First-principles data

| formula | symmetry | method | remark | result | measured |
|---|---|---|---|---|---|
| Zr2PS2 | R-3m | r²SCAN+rVV10 | - | Vzz at the S nucleus 0.09 ×10²¹ V/m²; S quadrupolar asymmetry parameter ηQ 0.00; S quadrupolar coupling magnitude 0.148 MHz; frequency of the uppermost S NQR line 0.074 MHz | - |
| Im-3m Na(110) on P21/c HfO2(111) | - | r²SCAN+rVV10 with HSE06 band edges | this method failed a lab check: a barrier's change between two metals on one substrate | Schottky barrier height for electrons 0.755 eV; Schottky barrier height for holes 4.91 eV | - |
| LiNaHgF6 | P312 | HSE06 | - | density of states N(E) averaged over approximately EF ± 0.2 eV 0.809 states/eV per atom | - |
| gold diantimonide | Pnnm | r²SCAN+rVV10 | - | theoretical band-gap energy (incl. SOC) 0.00 eV | AuSb2 (Pa-3): band gap = 0 eV (a metal, no gap) |